DFT results

At the DFT-r2SCAN level, the orthorhombic TaWSi (010) surface [Ima2] (6.0 Å slab) shows a mean nearest-neighbor separation of 2.504 Å, a slab thickness between the outermost nuclei of 4.573 Å and a closest atom–atom distance of 2.447 Å. At the DFT-HSE06 level, the barytocalcite Ba₀.₅Ca₀.₅CO₃ (100) surface (terminated by 3 O over Ca, from the bulk band edges) shows a surface EA of 0.13 eV. At the r2SCAN+rVV10 level, orthorhombic BaYAgTe₃ [Cmcm] shows a B/G of 1.96, a longitudinal sound velocity of 3.32 km s⁻¹, a transverse elastic wave velocity v_t of 1.83 km s⁻¹, a Debye-averaged speed of sound of 2.04 km s⁻¹, a Debye temperature θ_D of 191 K and a theoretical minimum κ_L of 0.38 W/(m K). At the DFT-HSE06 level, monoclinic CuHgF₇ [C2/c] shows a calculated E_g of 2.70 eV. At the DFT-r2SCAN level, monoclinic La₄Zn₂N [C2/m] shows a formation energy of -0.61 eV/atom. At the r2SCAN+rVV10 with HSE06 band edges level, S on F's site in C22H8F8 [P-1] (site 2i at 0.49 0.99 0.35) (remark: further charges may be stable) shows a ZPL energy for hole capture by the -1 charge state of 1.74 eV, a structural relaxation energy after a defect of charge -1 captures a hole of 0.15 eV, an avg. phonon energy (h⁺ capture at q = -1) of 107 meV, a PL peak position for radiative hole capture by the -1 charge state of 1.59 eV and an emission FWHM at room temperature for hole capture in charge state -1 of 0.30 eV. At the r2SCAN+rVV10 level, Y6CuSb2 [P-62m] shows a bulk modulus of 64 GPa. At the DFT-r2SCAN level, rhombohedral LaPdAuZn [R3m] shows a ħω_p of 4.89 eV, an rms band velocity at the Fermi level of 6.35 ×10⁵ m/s, a ρλ of 14.1 ×10⁻¹⁶ Ω m², an ω_p,min of 3.64 eV, a largest principal plasma frequency of 5.41 eV and a ρλ along the most favorable axis of 12.0 ×10⁻¹⁶ Ω m². At the PET-OMAD-S (machine-learned potential) level, monoclinic LaInSe₃ [P2₁/m] shows a formation energy of -1.13 eV/atom. According to DFT-r2SCAN, monoclinic Sr₂Cu₂HfSe₅ [C2/m] has an energy above the hull (EAH) of 11 meV per atom, an atomization energy per atom of 4.49 eV/atom, a density of 6.21 g cm⁻³ and a formation energy E_f calculated with spin–orbit coupling (SOC) of -1.451 eV/atom. According to r2SCAN+rVV10, monoclinic ordered Mg₀.₅Cd₀.₅Te₀.₂₅Se₀.₇₅ [C2] has a second-order elastic constant C11 of 69.1 GPa, a second-order elastic constant C12 of 43.2 GPa, a second-order elastic constant C13 of 34.4 GPa, a second-order elastic constant C22 of 59.9 GPa, a second-order elastic constant C23 of 42.9 GPa and a second-order elastic constant C33 of 68.5 GPa. At the DFT-r2SCAN level, monoclinic Na₈AuHg₂ [C2/m] shows a reflectance at 450 nm of 80 %, a reflectance at 550 nm of 79 %, a reflectance at 633 nm of 78 % and a reflectance at 650 nm of 77 %. At the DFT-HSE06 level, a cadmium divacancy in zincblende CdTe (remark: v_Cd–v_Cd can rearrange into a lower defect) shows a pair binding energy for Fermi level at the conduction band minimum (energy cost of separating the pair) of -1.21 eV. According to r2SCAN+rVV10, CaSb3 [P-1] has a ħω_p of 0.63 eV, an rms band velocity at the Fermi level of 3.14 ×10⁵ m/s, a ρλ of 447 ×10⁻¹⁶ Ω m², an ω_p,min of 0.38 eV, a largest principal plasma frequency of 0.86 eV and a ρλ along the most favorable axis of 269 ×10⁻¹⁶ Ω m². According to DFT-HSE06, I on Te's site in KNaTe [Pnma] (remark: further charges may be stable) has an E(+/0) - E_VBM of 2.84 eV and an E_CBM - E(+/0) of 0.06 eV. At the r2SCAN+rVV10 level, beta-CsSb shows a density of states effective mass for electrons of 1.2 m_e, a N_C (300 K) of 3.3e+19 cm⁻³, a ΔE to next CB of 0.05 eV, a hole mass of 0.74 m_e, a hole density-of-states effective mass of 1.0 m_e and a hole effective density of states (Nv) at room temperature of 2.5e+19 cm⁻³. According to DFT-r2SCAN, tetragonal FeCuGe [P4/nmm] has a net magnetic moment μ of 0.76 Bohr magnetons per atom. According to DFT-r2SCAN, Lu3Ru2Hg [P4/mmm] has an orbital-resolved DOS at E_F for Lu 5d (eV⁻¹ per Lu atom) of 0.49, an orbital-resolved DOS at E_F for Lu 4f (eV⁻¹ per Lu atom) of 0.004, an orbital-resolved DOS at E_F for Ru 4d (eV⁻¹ per Ru atom) of 0.43 and an orbital-resolved DOS at E_F for Hg 5d (eV⁻¹ per Hg atom) of 0.030. According to DFT-HSE06, Al incorporated on the Ga sublattice paired with S incorporated on the O sublattice in monoclinic Ga₂O₃ has a pair binding energy for Al_Ga⁰ + S_O²⁺ -> (Al_Ga–S_O)²⁺ (energy cost of separating the pair) of -0.11 eV and a pair binding energy for Al_Ga⁰ + S_O⁰ -> (Al_Ga–S_O)⁰ (energy cost of separating the pair) of -0.18 eV. According to r2SCAN + SOC, CuHg2AlS4 [I-4] has a valence-band spin splitting of 1 meV, a valence-band spin-splitting strength α_v of 0.13 eV Å and a spin-splitting energy ΔE (CB) of 0.00 meV. According to r2SCAN + SOC, holes in monoclinic Y₄SnTe₄ [C2/m] (remark: The undoped crystal's own electrons and holes change the coefficient by 10 μV/K or more up to 10²⁰ per cm³ at 300 K, up to 10²⁰ at 600 K and up to 10²⁰ at 900 K, and the second set's often at heavier doping and lower temperature too. Those values, of which some even have their sign reversed, hang on the overlap, and on giving electrons and holes the same relaxation time. r2SCAN can close a real gap. HSE06 gives these bands no gap) has a thermopower S with 1e+18 carriers/cm³ at room temperature of -33 μV/K, a thermopower S with 1e+19 carriers/cm³ at room temperature of -32 μV/K, a thermopower S with 1e+20 carriers/cm³ at room temperature of -16 μV/K and a thermopower S with 1e+21 carriers/cm³ at room temperature of 17 μV/K. At the r2SCAN + SOC level, holes in rhombohedral Ga₃O₃(PO₄) [R3m] shows a thermopower S with 1e+18 carriers/cm³ at 600 K of 837 μV/K, a thermopower S with 1e+19 carriers/cm³ at 600 K of 638 μV/K, a thermopower S with 1e+20 carriers/cm³ at 600 K of 440 μV/K and a thermopower S with 1e+21 carriers/cm³ at 600 K of 244 μV/K. At the rMS-RPBEl level, Ba2IrO4 [I4/mmm] (+3.6% shear strain between [100] and [001]) shows a density of states within about 0.2 eV of the Fermi energy of 0.550 states/eV per atom, an elastic strain energy of 2.590 meV per atom and a shear stress of 1.510 GPa. At the PET-MAD corrected by r2SCAN, by classical dynamics level, AgNb2Se4 [Cm] shows an Ag diffusion activation energy E_a (pristine crystal, MD with a DFT-corrected MLIP) of 0.12 eV and a logarithm of the silver tracer diffusion coefficient D* (or its upper limit) in the pristine crystal at 600 K of -4.45 log₁₀ of cm²/s.